DFT results

GGA-PBEsol gives rhombohedral ordered Cd0.25Zn0.75Se0.75Te0.25 (space group R3m) a unit cell volume (hexagonal axes, 24 atoms) of 603.8 Å³ and a volume per atom of 25.16 Å³.

PBE+D4 gives monoclinic ordered Ga0.2Al0.2In0.6Sb (space group Cm) a unit cell volume (20 atoms) of 652.4 Å³.

r²SCAN gives monoclinic intermetallic Ga5Sn2 (space group C2/m) a unit cell volume of 294.0 Å³, a number of formula units Z of 2 and a volume per atom of 21.00 Å³.

r²SCAN predicts that hexagonal Sn (space group P63/mmc) has a unit cell volume (8 atoms) of 282.7 Å³.

MEAM (force field) predicts that orthorhombic intermetallic Nb8Fe (space group Fmmm) has a unit cell volume of 618.5 Å³ and a number of formula units Z of 4.

r²SCAN predicts that rhombohedral Ga3Al2P3N2 (space group R3m) has a unit cell volume (hexagonal axes) of 492.5 Å³ and a number of atoms in the cell of 30.

DFT-LDA predicts that trigonal MoSi5C6 (space group P3m1) has a unit cell volume of 127.0 Å³ and a number of formula units Z of 1.

GGA-PBE gives rhombohedral indium gallium magnesium oxide InGaMgO4 (space group R3m) a unit cell volume (hexagonal axes, 21 atoms) of 258.3 Å³ and a volume per atom of 12.30 Å³.